First-principles data

At the Boltzmann equation in PET-MAD, on a structure that the potential relaxed and DFT didn't level, orthorhombic CsLi2I3 (Pnma) (temperature: 300) shows a mean frequency-normalised phonon linewidth at 300 K from MLIP-based Boltzmann transport of 15.97 %.

At the Boltzmann equation in PET-MAD, on a structure that the potential relaxed and DFT didn't level, cubic Cu3Cd3GaSe6 (P213) (temperature: 300) shows a mean frequency-normalised phonon linewidth at 300 K from MLIP-based Boltzmann transport of 10.17 %.

According to Boltzmann equation in PET-OMat, on a structure that the potential relaxed and DFT didn't, α-MnMoO4 (C2/m) (temperature: 300, grain: 20) has a mean frequency-normalised phonon linewidth at 300 K from MLIP-based Boltzmann transport of 7.45 %, a κ_C/(κ_P + κ_C) at 300 K (phonon BTE, ML potential) of 33.99 %, a MLIP-BTE ratio of four-phonon to total scattering for heat-conducting modes at T = 300 K of 22.2 % and a mean free path above which phonons carry half of the heat at 300 K (Boltzmann transport, machine-learned potential) of 9.1 nm.